First-principles data

Crystal	Space group	Theory	Remark	Result	experimental value
Ni2Al3 in which Zn and Sb respectively replace 2 of 8 Ni and 5 of 12 Al atoms	-	r²SCAN	it fails the test of stability	volume change on forming from the elements -5.46 %; heat of formation -0.2680 eV/atom; energy above competing phases 0.1792 eV/atom	-
zinc-blende magnesium telluride (MgTe)	-	PBEsol	-	mean Grüneisen parameter at 300 K 0.346; heat capacity at constant pressure at 300 K 47.00 J/(mol K); entropy at 298.15 K 77.68 J/(mol K)	MgTe (hexagonal, P63mc): standard entropy 74.5 J/(mol K) (298 K)
Nb3Co	P4/mmm	PBEsol+DMFT	-	electronic heat capacity coefficient γ 18.908 mJ/(mol K²)	-
MgHf2Nb	P4/mmm	r²SCAN	-	energy above hull 97 meV/atom; cohesive energy 5.12 eV/atom; states at Fermi level 1.08 per eV per atom; unenhanced Sommerfeld coefficient 10.20 mJ/(mol K²); density 9.34 g/cm³; formation energy with spin-orbit coupling 0.089 eV/atom	-